Simulation summary

- MnBiSbO6 (space group P312): HISS unit cell volume 112.9 Å³, number of atoms in the cell 9
- CoAuSn4 (space group P4/mmm): LAK unit cell volume 141.2 Å³, number of atoms in the cell 6, volume per atom 23.53 Å³
- trigonal Zn3Sb2 (space group P-3m1): DFT-PBEsol unit cell volume (5 atoms) 107.4 Å³, volume per atom 21.48 Å³
- tetragonal Hf2TaCu (space group P4/mmm): optPBE-vdW conventional cell volume (4 atoms) 75.47 Å³